First-principles data

HSE06 gives HgIn4P4S [R3m] a unit cell volume (hexagonal axes) of 772.5 Å³, a number of atoms in the cell of 30 and a volume per atom of 25.75 Å³.
r2SCAN predicts that Cs4K2O6 [Immm] has a cell volume of 583.4 Å³ and a number of formula units Z of 2.
r2SCAN predicts that hexagonal epsilon-NNb has a volume of the unit cell of 85.68 Å³ and a number of formula units Z of 4.
HSE06 predicts that MgSn5 [R32] has a conventional cell volume (hexagonal axes) of 468.7 Å³ and a number of formula units Z of 3.
PET-OMat-S (machine-learned potential) gives Al4Cu3 [R-3m] a conventional cell volume (hexagonal axes, Z = 3) of 294.8 Å³.
r2SCAN0 predicts that CdMg4S2Se3 [Imm2] has a volume of the conventional unit cell of 501.2 Å³, a number of formula units Z of 2 and a volume per atom of 25.06 Å³.
PET-OMAD-S+D3(BJ) (machine-learned potential) predicts that HHgI [P1] has a unit cell volume of 155.4 Å³ and a number of atoms in the cell of 6.
r2SCAN+D3(BJ) predicts that PdPt2S4SeTe [P1] has a volume of the conventional unit cell of 176.0 Å³ and a number of formula units Z of 1.
SevenNet-l3i5 (machine-learned potential) predicts that RuIrCuAl [P4mm] has a volume of the unit cell (4 atoms) of 54.15 Å³.
r2SCAN+U gives Cu5FeO8 [F-43m] a unit cell volume (Z = 4) of 564.5 Å³.
r2SCAN gives AcHOS [P3m1] a volume of the unit cell of 70.28 Å³ and a number of atoms in the cell of 4.
r2SCAN+rVV10 gives BSb4Th5 [I4/m] a unit cell volume of 601.6 Å³, a number of atoms in the cell of 20 and a volume per atom of 30.08 Å³.
r2SCAN+D3(BJ) gives Nb3S8Ta [R3m] a cell volume (hexagonal axes) of 699.3 Å³ and a number of formula units Z of 3.
PBE+D3(BJ) gives Bi2Nb2Se5Te3 [Pm] a volume of the conventional unit cell of 331.2 Å³, a number of atoms in the cell of 12 and a volume per atom of 27.60 Å³.
SevenNet-0 (machine-learned potential) predicts that CaF6Pb2 [Immm] has a cell volume V (Z = 2) of 297.2 Å³.
r2SCAN predicts that O5Sr4Zn [Cmcm] has a unit-cell volume of 660.0 Å³, a number of formula units Z of 4 and a volume per atom of 16.50 Å³.
PET-OMat-S (machine-learned potential) predicts that CuF6Mo [R-3] has a volume of the unit cell (hexagonal axes, 24 atoms) of 333.1 Å³.
r2SCAN predicts that Br4Cl2PdTl2 [I4/mmm] has a cell volume V (Z = 2) of 521.4 Å³.
HSE06 gives PdIr2Si2 [P-3m1] a unit cell volume (5 atoms) of 71.40 Å³.
PBEsol predicts that YAG (Al5O12Y3) [Ia-3d] has a cell volume V of 1725 Å³ and a number of formula units Z of 8.
WC predicts that CaO [P42/mnm] has a unit cell volume (8 atoms) of 145.1 Å³ and a volume per atom of 18.13 Å³.
r2SCAN predicts that NTaV [P4/nmm] has a cell volume V (6 atoms) of 69.17 Å³.
PET-OMAD-S+D3(BJ) (machine-learned potential) predicts that Al4S2SeTe [P3m1] has a unit cell volume of 184.0 Å³, a number of atoms in the cell of 8 and a volume per atom of 23.00 Å³.
r2SCAN predicts that Bi2Li3Tb [P-3m1] has a conventional cell volume of 137.4 Å³ and a number of formula units Z of 1.